r²SCAN+D4 predicts that Al4Te2SeS (P3m1) has a unit-cell volume of 218.9 Å³, a number of formula units Z of 1 and a volume per atom of 27.36 Å³.